Calculated properties

r2SCAN predicts that orthorhombic TiRhGe in Pnma has a real permittivity ε′ at 633 nm of 3.8 and an imaginary part of the dielectric function at 633 nm of 26.
r²SCAN+rVV10 gives Na(110) [Im-3m] grown on YGe(010) [Cmcm] a W_sep of 0.922 J/m², a closest atomic contact across the interface of 2.93 Å and a Φ(Na) − Φ(YGe) of -1.55 eV.